r²SCAN gives LaNpO₂S [P3m1, trigonal] an in-plane electron effective mass m*ab of 0.71 m0 and an effective electron mass in the c direction of 1.2 m0.